orthorhombic LaNi$_6$Zn$_6$ (space group #71) by r2SCAN meta-GGA -> volume of the unit cell (Z = 2) 352.6 Å³
rhombohedral HfZrCSe (space group #160) by vdW-DF-cx -> volume of the unit cell (hexagonal axes) 190.0 Å³, number of atoms in the cell 12, volume per atom 15.83 Å³
ScPt2Sn (space group Fm-3m) by r2SCAN meta-GGA -> volume of the unit cell (Z = 4) 283.5 Å³
tetragonal TiTaAl$_2$ (space group #139) by DFT (PBE) -> volume of the unit cell (Z = 2) 131.3 Å³, volume per atom 16.41 Å³
BaMnNbO5 (space group P-1) by r²SCAN+U -> volume of the unit cell (48 atoms) 648.0 Å³
orthorhombic RbCuO$_2$ (space group #63) by r2SCAN meta-GGA -> volume of the unit cell (Z = 4) 310.9 Å³
orthorhombic Mn$_3$Al$_3$SiGe$_2$ (space group #39) by DFT (PBEsol) -> volume of the unit cell (36 atoms) 448.6 Å³
trigonal Cd$_3$BeS$_2$Se$_2$ (space group #156) by RPBE -> volume of the unit cell 202.3 Å³, number of atoms in the cell 8
trigonal RuCo$_2$ (space group #164) by PET-OMat-S (machine-learned potential) (remark: not the ground state) -> volume of the unit cell 36.26 Å³, number of atoms in the cell 3
AuIn5S4Se4 (space group P-42m) by PET-OMat-S (machine-learned potential) -> volume of the unit cell (14 atoms) 398.3 Å³
tetragonal TaMnC (space group #119) by DFT (PBEsol) (remark: not the ground state) -> volume of the unit cell (Z = 4) 143.2 Å³
tetragonal Ta$_4$CoSi (space group #97) by MACE-MPA-0 (machine-learned potential) -> volume of the unit cell (Z = 2) 189.8 Å³
InLi<sub>2</sub>RbF<sub>6</sub> (space group R-3, No. 148) by r2SCAN meta-GGA -> volume of the unit cell (hexagonal axes) 473.3 Å³, number of atoms in the cell 30, volume per atom 15.78 Å³
rhombohedral SrGaB$_2$O$_6$ (space group #148) by DFT-LDA -> volume of the unit cell (hexagonal axes) 328.8 Å³, number of formula units Z 3
cubic MgPd$_3$H (space group #221) by r2SCAN meta-GGA -> volume of the unit cell 63.50 Å³, number of formula units Z 1
tetragonal Ti$_2$Au$_5$As$_2$ (space group #139) by r²SCAN+rVV10 -> volume of the unit cell (18 atoms) 325.8 Å³
3C-SiC (space group F-43m) by revPBE+D3(BJ) -> volume of the unit cell 81.22 Å³, number of atoms in the cell 8
monoclinic Ba$_4$As$_2$ClBr (space group #10) by HSE12s -> volume of the unit cell 304.1 Å³, number of formula units Z 1
orthorhombic CaZnSi$_2$ (space group #63) by r²SCAN+rVV10 -> volume of the unit cell 298.6 Å³, number of atoms in the cell 16, volume per atom 18.66 Å³
orthorhombic Zr$_3$HfO$_8$ (space group #47) by r2SCAN meta-GGA -> volume of the unit cell 130.9 Å³, number of atoms in the cell 12
monoclinic CdZn$_3$Se$_4$ (space group #4) by r²SCAN+rVV10 -> volume of the unit cell (32 atoms) 761.3 Å³
tetragonal FrRbK$_2$OBr$_2$ (space group #107) by r2SCAN meta-GGA -> volume of the unit cell 495.1 Å³, number of formula units Z 2, volume per atom 35.36 Å³
cubic Zn$_8$TeSe$_7$ (space group #216) by r2SCAN meta-GGA -> volume of the unit cell 1501 Å³, number of formula units Z 4
orthorhombic Ba$_2$ZnO$_3$ (space group #71) by r2SCAN meta-GGA -> volume of the unit cell (12 atoms) 204.1 Å³
tetragonal RbBF$_4$ (space group #127) by DFT (PBE) -> volume of the unit cell 153.6 Å³, number of atoms in the cell 12
tetragonal RhTaO$_4$ (space group #109) by r2SCAN meta-GGA -> volume of the unit cell 270.4 Å³, number of atoms in the cell 24, volume per atom 11.27 Å³
orthorhombic GaRhI$_6$ (space group #43) by r2SCAN meta-GGA -> volume of the unit cell 2276 Å³, number of atoms in the cell 64, volume per atom 35.56 Å³
TlFeO2 (space group Ima2) by r2SCAN meta-GGA -> volume of the unit cell 257.1 Å³, number of atoms in the cell 16, volume per atom 16.07 Å³
trigonal InY$_2$AlN$_4$ (space group #156) by DFT (PBEsol) -> volume of the unit cell 123.0 Å³, number of formula units Z 1
monoclinic Li$_4$Ge$_2$I$_7$Br (space group #6) by r2SCAN meta-GGA -> volume of the unit cell 438.8 Å³, number of formula units Z 1
Na2H4InO4I (space group P4/nmm) by SevenNet-l3i5+D3(BJ) (machine-learned potential) -> volume of the unit cell (Z = 2) 341.1 Å³, volume per atom 14.21 Å³
orthorhombic LaY$_2$Se$_3$ (space group #71) by DFT (PBEsol) -> volume of the unit cell 293.4 Å³, number of atoms in the cell 12